Simulation summary

- NbPtS3Se [P3m1, trigonal]: r2SCAN+rVV10 unit cell volume (Z = 1) 120.3 Å³
- KHf3P4 [R-3m, rhombohedral]: r²SCAN volume of the unit cell (hexagonal axes, 24 atoms) 499.7 Å³
- Ni(NO3)2·2H2O [P2_1/c, monoclinic]: r2SCAN+U+rVV10 unit-cell volume 271.5 Å³, number of atoms in the cell 30
- KVWCl6 [P1, triclinic]: r2SCAN+U+rVV10 unit cell volume (9 atoms) 244.5 Å³, volume per atom 27.17 Å³
- BaYCu2Ge2 [P-3m1, trigonal]: GGA-PBEsol volume of the unit cell 128.6 Å³, number of formula units Z 1
- tetragonal cerium dicarbide [I4/mmm, tetragonal]: r2SCAN+D3 unit cell volume (6 atoms) 91.44 Å³
- sinoite (disilicon dinitride oxide): r²SCAN unit cell volume (20 atoms) 237.5 Å³
- L12 Pd3Fe [Pm-3m, cubic]: GGA-PBEsol volume of the unit cell 55.94 Å³, number of formula units Z 1
- CsRbO [Pnma]: r2SCAN+rVV10 cell volume 333.7 Å³, number of formula units Z 4
- Ba2Pd4PNSb2 [P4mm]: GGA-PBEsol unit cell volume 216.1 Å³, number of formula units Z 1
- α-sodium ferrite [R-3m, rhombohedral]: r2SCAN+U+rVV10 unit cell volume (hexagonal axes, Z = 3) 126.1 Å³
- CsRbLaRuO6 [F-43m]: r²SCAN cell volume 638.6 Å³, number of formula units Z 4
- HfZr6CN6 [Cm, monoclinic]: PET-MAD-S 1.6 (machine-learned potential) unit cell volume 342.2 Å³, number of formula units Z 2, volume per atom 12.22 Å³
- AgCr(SeO3)2 [Pna2_1, orthorhombic]: r2SCAN+U cell volume (Z = 4) 550.4 Å³, volume per atom 13.76 Å³
- Nb3NiSe6 [P6322]: PET-OMat-S (machine-learned potential) (remark: not the ground state) unit cell volume 397.1 Å³, number of formula units Z 2
- Ca4CdO5 [I4/m, tetragonal]: r²SCAN unit cell volume (20 atoms) 271.8 Å³